Computed values

- Hf2ZrC2N (C2/m): PET-OMat-S (machine-learned potential) unit-cell volume (Z = 4) 298.1 Å³
- HfSe3 (P21/m): r2SCAN+rVV10 unit-cell volume 188.9 Å³, number of formula units Z 2
- FeRh2Ge (I4/mmm): PBEsol unit-cell volume (Z = 2) 105.4 Å³
- CH6F6N3As (R-3m): rVV10 unit-cell volume (hexagonal axes) 981.5 Å³, number of atoms in the cell 102
- BaNd2MgO5 (Immm): r²SCAN unit-cell volume 268.7 Å³, number of formula units Z 2
- chalcostibite CuSbS2: HSE06+D3 unit-cell volume 315.0 Å³, number of formula units Z 4
- SrMgZrVO6 (F-43m): r²SCAN unit-cell volume 493.5 Å³, number of atoms in the cell 40
- Ti2TaNbN4 (R3m): PET-OMAD-S (machine-learned potential) unit-cell volume (hexagonal axes) 237.7 Å³, number of formula units Z 3
- GdAl2 (Fd-3m): revPBE+D3 unit-cell volume (24 atoms) 467.0 Å³
- Hg2ZnSe3 (P3m1): Stillinger-Weber (force field) unit-cell volume (Z = 1) 157.0 Å³, volume per atom 26.17 Å³
- Y5Pt7Se2 (I4/mmm): r²SCAN unit-cell volume 572.6 Å³, number of formula units Z 2, volume per atom 20.45 Å³
- Ag3CrS4 (Pmn21): r²SCAN unit-cell volume 347.5 Å³, number of atoms in the cell 16, volume per atom 21.72 Å³
- CdCa4O5 (C2/m): PBEsol unit-cell volume (20 atoms) 269.2 Å³
- AgInS2 (Pna21): r²SCAN unit-cell volume (16 atoms) 394.6 Å³, volume per atom 24.66 Å³
- ZrSi3C4 (P-4m2): PBEsol unit-cell volume 93.39 Å³, number of atoms in the cell 8, volume per atom 11.67 Å³
- SrSi4O9 (C2): r²SCAN unit-cell volume 797.4 Å³, number of atoms in the cell 56, volume per atom 14.24 Å³